1. monoclinic As<sub>7</sub>BiSe<sub>12</sub> [#6]: DFT-HSE06 calculated density 5.105 g/cm3, average nearest-neighbor distance 2.441 Å, lattice parameter along the a axis 11.30 Å, cell parameter along the b axis 3.750 Å, length of lattice vector c 12.91 Å, angle between the a and c axes of the conventional cell 90.49 °
2. amorphous Ga12As10Ge6Se72: r²SCAN+rVV10 (remark: a learned potential made the glass) mass density (ρ) 4.422 g/cm3, modulus of elasticity 18.441 GPa, average coordination number 2.570, mean bond length 2.402 Å, formation energy relative to the pure elements -0.192 eV/atom
3. tetragonal lanthanum platinum gold germanide (La<sub>2</sub>Pt<sub>4</sub>AuGe<sub>3</sub>) [#115]: DFT-r2SCAN calculated density 12.3 g/cm3
4. hexagonal iridium tin germanide (Ir<sub>2</sub>SnGe) [#187], superlattice period 3 + 3: DFT-r2SCAN calculated density 13.36 g/cm3, average nearest-neighbor distance 2.614 Å, lattice parameter along the a axis 3.838 Å, length of lattice vector c 16.82 Å, mean bond length at the Sn site for 6-fold coordination 2.658 Å, mean bond length at the Ge site for 6-fold coordination 2.588 Å
5. monoclinic indium gallium vanadium oxide (InGaV<sub>2</sub>O<sub>6</sub>) [#8]: r²SCAN+U calculated density 5.57 g/cm3, energy above the lowest-energy combination of other phases 8 meV atom⁻¹
6. orthorhombic cesium niobate [#57]: DFT-r2SCAN calculated density 4.33 g/cm3, energy above the lowest-energy combination of other phases 108 meV atom⁻¹, E<sub>coh</sub> 5.75 eV/atom
7. monoclinic titanium niobium carbide (TiNb<sub>5</sub>C<sub>4</sub>) [#12]: DFT-r2SCAN calculated density 7.24 g/cm3, energy above the lowest-energy combination of other phases 46 meV atom⁻¹, E<sub>coh</sub> 7.39 eV/atom, total DOS at the Fermi energy 0.38 per eV per atom
8. NaZr6C2 [P-3m1]: DFT-r2SCAN calculated density 5.37 g/cm3, energy above the lowest-energy combination of other phases 66 meV atom⁻¹, E<sub>coh</sub> 6.03 eV/atom, total DOS at the Fermi energy 0.47 per eV per atom
9. CsRbKP [F-43m]: DFT-r2SCAN calculated density 3.375 g/cm3, average nearest-neighbor distance 3.585 Å, lattice parameter along the a axis 8.280 Å, average of the 8 shortest interatomic distances from the P site 3.585 Å
10. amorphous Co<sub>65</sub>Fe<sub>25</sub>B<sub>10</sub>: DFT-r2SCAN (remark: a learned potential made the glass; some cells are partly ordered) mass density (ρ) 8.30 g/cm3
11. amorphous Al<sub>2</sub>O<sub>3</sub>-SiO<sub>2</sub>-K<sub>2</sub>O (molar ratio 47.6:41.3:11.1): r²SCAN+rVV10 (remark: a learned potential made the glass) mass density (ρ) 2.586 g/cm3, modulus of elasticity 76.283 GPa, average coordination number of the cations 4.654, mean bond length 2.013 Å, formation energy relative to the pure elements -3.046 eV/atom
12. monoclinic Al<sub>2</sub>GaN<sub>2</sub>Sb [#8]: DFT-r2SCAN calculated density 5.124 g/cm3, average nearest-neighbor distance 2.047 Å, lattice parameter along the a axis 11.92 Å, cell parameter along the b axis 3.235 Å, length of lattice vector c 5.013 Å, angle between the a and c axes of the conventional cell 113.5 °